Computed values

Calculations on gittinsite (CaZrSi2O7) with GGA-PBEsol yield a volume of the unit cell (22 atoms) of 273.8 Å³.
Calculations on Ga4BiAs3 (space group P-43m) with GFN1-xTB (tight binding) yield a volume of the conventional unit cell (Z = 1) of 218.6 Å³.
Calculations on tetragonal Fe2B (space group I4/mcm) with r2SCANh yield a cell volume V of 111.0 Å³ and a number of formula units Z of 4.
With PET-OMat-S (machine-learned potential), we obtain for Pt2Mg3 (space group P-3m1) a unit cell volume (Z = 1) of 94.13 Å³.
With r²SCAN, we obtain for LaRu3B2 (space group P6/mmm) a unit cell volume of 81.72 Å³, a number of atoms in the cell of 6 and a volume per atom of 13.62 Å³.
Calculations on HfNbSi (space group P3m1) with r²SCAN yield a volume of the unit cell (Z = 1) of 57.16 Å³.
Calculations on Y6TaO12 (space group R-3) with r²SCAN yield a unit cell volume (hexagonal axes) of 771.2 Å³ and a number of atoms in the cell of 57.
With LDA, we obtain for CdMnTe2 (space group P-3m1) a unit cell volume (Z = 1) of 95.52 Å³.
Calculations on BeZn3SeTe3 (space group Pmm2) with PET-MAD-S 1.6+D3(BJ) (machine-learned potential) yield a conventional cell volume (Z = 1) of 199.6 Å³.
Calculations on rocksalt PbSe (space group Fm-3m) with LDA yield a volume of the conventional unit cell of 219.3 Å³ and a number of formula units Z of 4.
With r²SCAN, we obtain for TiVO4 (space group C2/m) a unit-cell volume of 281.2 Å³, a number of atoms in the cell of 24 and a volume per atom of 11.72 Å³.
Calculations on elpasolite Cs2LiLaI6 with GGA-PBE yield a unit-cell volume of 1872 Å³ and a number of atoms in the cell of 40.
Calculations on SrB4O7 (space group Pmn21) with PET-OMat (a learned potential that was trained on PBE), at its own relaxed structure and not DFT's yield a cell volume V (24 atoms) of 206.9 Å³.
Calculations on DyPaNi2B8 (space group I4/mmm) with r²SCAN yield a cell volume of 481.0 Å³ and a number of formula units Z of 4.
Calculations on In2GaAs3 (space group I-4m2) with HSE06+D3 yield a unit cell volume of 305.9 Å³ and a number of formula units Z of 2.
Calculations on RbMnF4 (space group Pbam) with r2SCAN+U yield a cell volume (12 atoms) of 186.4 Å³ and a volume per atom of 15.53 Å³.